Task: estimate the MACE-MPA-0 (machine-learned potential) result for Pt4Ag6LiAu in I4/mmm.
Answer: lowest optical phonon at the zone centre (negative if imaginary) 43.23 cm⁻¹

Task: estimate the PET-OMat-S (machine-learned potential) result for rhombohedral Li4SrSb2 in R-3m (sheared by +4.5% between the [1-100] and [0001] axes).
Answer: lowest optical phonon at the zone centre (negative if imaginary) 62.70 cm⁻¹

Q: What does DFT-r2SCAN give for rhombohedral Pb2CdSnTe4 in R3m (ε_[0001] = +2%, uniaxial)?
A: The lowest optical phonon at the zone centre (negative if imaginary) is 30.13 cm⁻¹.

Task: estimate the DFT-PBEsol result for VAl in R-3m.
Answer: lowest optical phonon at the zone centre (negative if imaginary) 181.4 cm⁻¹

Q: What does PET-OMAD-S+D3(BJ) (machine-learned potential) give for W3MoS3Se5 in P3m1 (+2% biaxial strain in the (0001) plane)?
A: The lowest optical phonon at the zone centre (negative if imaginary) is 21.48 cm⁻¹.

Task: estimate the Stillinger-Weber (force field) result for Cd3Hg3S2Te4 in P3m1.
Answer: lowest optical phonon at the zone centre (negative if imaginary) 23.00 cm⁻¹

Task: estimate the MACE-MPA-0 (machine-learned potential) result for cubic IrPdZnGa in F-43m.
Answer: lowest optical phonon at the zone centre (negative if imaginary) 126.6 cm⁻¹

Q: What does HISS give for tetragonal BaZnIn3 in I4mm?
A: The lowest optical phonon at the zone centre (negative if imaginary) is 57.76 cm⁻¹.

Q: What does DFT-PBEsol give for trigonal Cd5ZnSe2Te4 in P3m1?
A: The lowest optical phonon at the zone centre (negative if imaginary) is 19.14 cm⁻¹.

Task: estimate the MACE-MPA-0 (machine-learned potential) result for rhombohedral Na2SrPbI6 in R3.
Answer: lowest optical phonon at the zone centre (negative if imaginary) 31.69 cm⁻¹

Task: estimate the SG4 result for In4PBi3 in P-43m (on the lattice of In4AsBi3).
Answer: lowest optical phonon at the zone centre (negative if imaginary) 21.22 cm⁻¹

Q: What does DFT-r2SCAN give for orthorhombic ordered In0.2Al0.8N in Imm2 (under biaxial strain of -1% in the (001) plane)?
A: The lowest optical phonon at the zone centre (negative if imaginary) is 123.0 cm⁻¹, the mean lattice thermal conductivity at 300 K is 87.41 W/(m K) and the mean lattice thermal conductivity at 300 K with a single isotope of each element is 87.75 W/(m K).

Q: What does HISS give for HfAlC2 in P4/mmm (-2.4% uniaxial strain along [001])?
A: The lowest optical phonon at the zone centre (negative if imaginary) is 199.8 cm⁻¹.

Task: estimate the DFT-HSE06 result for tetragonal InSi5 in P4/mmm.
Answer: lowest optical phonon at the zone centre (negative if imaginary) 21.21 cm⁻¹

Q: What does DFT-PBEsol give for cubic CoPtPdCu in F-43m?
A: The lowest optical phonon at the zone centre (negative if imaginary) is 135.6 cm⁻¹.

Q: What does MEAM (force field) give for L12 TiPd3 (ε_[111] = +1.5%, uniaxial)?
A: The lowest optical phonon at the zone centre (negative if imaginary) is 129.5 cm⁻¹.